Simulation summary

At the r²SCAN level, monoclinic KCeNbO5 in No. 15 shows an energy distance from the lowest conduction band to the next of 0.00 eV, a mh* of 1.7 m0, a density-of-states mass md* for holes of 5.8 m0, an effective valence band density of states (300 K) of 3.5e+20 cm⁻³ and a splitting of the top two valence bands of 0.58 eV. At the r²SCAN level, Sr2CeSnO6 in P21/c shows an energy distance from the lowest conduction band to the next of 0.00 eV, a mh* of 3.2 m0, a density-of-states mass md* for holes of 4.8 m0, an effective valence band density of states (300 K) of 2.7e+20 cm⁻³ and a splitting of the top two valence bands of 0.00 eV.